DFT results

Compound  Symmetry  Theory  Result
tetragonal Ba2CuIrO6  No. 87  r2SCAN meta-GGA  volume of the unit cell (Z = 2) 266.4 Å³
cubic Au3ZrTe4  No. 215  r2SCAN+rVV10  volume of the unit cell 234.5 Å³; number of formula units Z 1